First-principles data

AlAuLa in No. 62 by r2SCAN => mean interband ε2 from 800 to 2500 nm 33